Q: What does r²SCAN+rVV10 give for K₂CaUSe₄ (P2/m, no. 10)?
A: The Nv at 300 K is 8.9e+19 cm⁻³, the splitting between the top valence band and the next same-spin band is 0.37 eV and the energy offset to the valence-band maximum of the other spin channel is 1.22 eV.

Task: estimate the r²SCAN+U result for CoMnAlO4 (P4122).
Answer: Nv at 300 K 9.2e+19 cm⁻³, splitting between the top valence band and the next same-spin band 0.14 eV and energy offset to the valence-band maximum of the other spin channel 1.42 eV